Crystal	Space group	Case	Theory	Remark	Result
NiAs-type scandium monotelluride	-	-	r²SCAN	-	RMS Fermi velocity vF,rms 3.72 10⁵ m/s; intraband plasma frequency for a-axis polarisation 2.66 eV; b-axis plasma frequency 2.66 eV; ωp,c 3.80 eV
Na2Li(NH2)3	#84	Li-on-Na antisite defect, site 2a at 0 0 0, in equilibrium with the phases into which the crystal would decompose	r2SCAN with HSE06 band edges	further charges may be stable	formation energy E_f of the defect with charge 0 for a Fermi level at the top of the valence band 0.38 eV
Cr3Fe3SiAs2	P-62m	-	r²SCAN	-	principal EFG component Vzz at the Cr site -2.77 ×10²¹ V/m²; EFG asymmetry (Cr) 0.61; Cr quadrupolar coupling constant CQ (absolute value) 10.0 MHz; highest ν_NQR(Cr) 5.31 MHz; principal EFG component Vzz at the Fe site -3.36 ×10²¹ V/m²; EFG asymmetry (Fe) 0.08
Ra2Cu2VF12	#2	-	r2SCAN+U	-	E_form -3.06 eV atom⁻¹